Simulation summary

## film of CdSnP2(110) (I-42d) on CuGaTe2(110) (I-42d)
r²SCAN+rVV10 with HSE06 band edges results
remark: not checked against measurements
valence band step from the substrate to the film: -0.54 eV
conduction band step from the substrate to the film: -0.54 eV

## film of Sc2Se3(001) (Fddd) on Ga2AsP(100) (P-4m2) [zincblende (110)]
r²SCAN+rVV10 with HSE06 band edges results
valence band step from the substrate to the film: -0.53 eV
conduction band step from the substrate to the film: -1.05 eV